| Formula | Space group | Theory | Result |
|---|---|---|---|
| tetragonal WNi | P4/mmm, no. 123 | LAK | conventional cell volume (2 atoms) 26.94 Å³; volume per atom 13.47 Å³ |
| orthorhombic YIrCu | Pnma, no. 62 | r2SCAN+rVV10 | unit cell volume (Z = 4) 214.3 Å³ |
| 4H-silicon | P6_3/mmc, no. 194 | Tersoff (force field) | unit cell volume (8 atoms) 160.3 Å³ |
| monoclinic sodium manganese dioxide | - | r2SCAN+U | cell volume V 86.32 Å³; number of atoms in the cell 8 |